Simulation summary

With PET-OMat-S (machine-learned potential), we obtain for the (0001) surface plane of intermetallic Nb4Rh (#166) (13.8 Å film) a surface energy σ of 2.89 J/m2.

Calculations on the (11-24) surface plane of praseodymium palladium antimonide (PrPdSb) (#194) with r²SCAN yield a surface energy σ of 0.96 J/m2.

With r²SCAN, we obtain for the (201) surface plane of terbium copper sulfide (Tb4CuS3) (#65) a surface energy σ of 0.80 J/m2.

With r²SCAN, we obtain for the (010) surface plane of intermetallic NbRh2 (#65) (terminated by half a layer of Rh over Nb) a surface energy σ of 2.84 J/m2.

Calculations on the (121) surface plane of bismuth ruthenium oxide (Bi2RuO6) (#2) with r²SCAN yield a surface energy σ of 0.72 J/m2.

With r²SCAN, we obtain for the (010) surface of LaCuTeS (P21/c) (ending in S over Cu) a surface energy σ of 0.77 J/m2.

With r²SCAN+rVV10, we obtain for the (001) surface plane of calcium magnesium selenide (CaMg2Se3) (#139) a surface energy σ of 0.53 J/m2.

With r²SCAN, we obtain for the (010) surface plane of intermetallic YPd2In2 (#11) a surface energy σ of 1.09 J/m2.

With r²SCAN, we obtain for the (116) surface plane of magnesium beryllium tin phosphide (MgBeSn2P4) (#82) (remark: may be polar) a surface energy σ of 0.93 J/m2.

With r²SCAN, we obtain for the (10-11) surface plane of calcium nickel oxide (Ca4NiO6) (#167) (no spin) a surface energy σ of 1.68 J/m2.

With r²SCAN+rVV10, we obtain for the (100) surface plane of intermetallic Rh4NiZn (#12) (13.0 Å film) a surface energy σ of 2.25 J/m2.

Calculations on the (210) surface of NaBa2BrO6 (Fm-3m) with r²SCAN yield a surface energy σ of 0.88 J/m2.

With r²SCAN, we obtain for the (114) surface plane of BeCdGe2P4 (#121) (remark: may be polar) a surface energy σ of 0.95 J/m2.

With r²SCAN, we obtain for the (10-10) surface plane of Nb2CAs MAX phase a surface energy σ of 1.78 J/m2.

With MS1, we obtain for the (100) surface of LaBiTe (Pnma) (8.0 Å film) (remark: doubtful: it includes the strain energy of another functional's geometry) a surface energy σ of 0.95 J/m2.

Calculations on the (105) surface plane of intermetallic Li3SrPd (#107) with r²SCAN yield a surface energy σ of 0.49 J/m2.

With r²SCAN, we obtain for the (110) surface of ScZr4N4 (I4/m) a surface energy σ of 2.13 J/m2.

Calculations on the (100) surface plane of BeCN2 (#33) with r²SCAN yield a surface energy σ of 1.49 J/m2.

Calculations on the (301) surface plane of MnO (manganese(II) oxide) (#119) with r²SCAN+U (remark: may be polar) yield a surface energy σ of 1.32 J/m2.

Calculations on the (101) surface plane of titanium niobium carbide (Ti4NbC4) (#87) (terminated by Ti over C and Ti) with r²SCAN yield a surface energy σ of 2.74 J/m2.

Calculations on the (11-20) surface plane of ordered Hg0.2Cd0.8S (#160) (terminated by HgCd4S5 over HgCd4S5) with r²SCAN+rVV10 yield a surface energy σ of 0.54 J/m2.

Calculations on the (10-10) surface plane of aluminum titanium nitride (AlTi4N3) (#194) (terminated by AlTi2N2 over Ti4N2) with r²SCAN yield a surface energy σ of 2.66 J/m2.

With r²SCAN, we obtain for the (221) surface plane of intermetallic Hf2Ti3Co8In3 (#221) a surface energy σ of 2.32 J/m2.

With PET-OMAD-S (machine-learned potential), we obtain for the (110) surface plane of intermetallic Ti2WCu (#123) (4.5 Å film) a surface energy σ of 2.15 J/m2.